Simulation summary

compound	symmetry	theory	result
GaSb$_{3}$Sr$_{3}$	Cmce, no. 64	r2SCAN+rVV10	mean atoms-in-molecules (AIM) basin volume for Sr 21.6 Å^3; mean atoms-in-molecules (AIM) basin volume for Ga 18.7 Å^3; mean atoms-in-molecules (AIM) basin volume for Sb 51.0 Å^3
C13H9IN2O6	P-1	r2SCAN+rVV10	mean atoms-in-molecules (AIM) basin volume for C 9.2 Å^3; mean atoms-in-molecules (AIM) basin volume for H 4.7 Å^3; mean atoms-in-molecules (AIM) basin volume for O 17.0 Å^3; mean atoms-in-molecules (AIM) basin volume for N 9.8 Å^3; mean atoms-in-molecules (AIM) basin volume for I 41.7 Å^3
C24H12B2N4O4	P-1	r2SCAN+rVV10	mean atoms-in-molecules (AIM) basin volume for C 10.0 Å^3; mean atoms-in-molecules (AIM) basin volume for H 6.4 Å^3; mean atoms-in-molecules (AIM) basin volume for B 5.9 Å^3; mean atoms-in-molecules (AIM) basin volume for O 17.0 Å^3; mean atoms-in-molecules (AIM) basin volume for N 21.6 Å^3
SrGaGe	P63/mmc	r2SCAN	mean atoms-in-molecules (AIM) basin volume for Sr 20.1 Å^3; mean atoms-in-molecules (AIM) basin volume for Ga 23.8 Å^3; mean atoms-in-molecules (AIM) basin volume for Ge 30.8 Å^3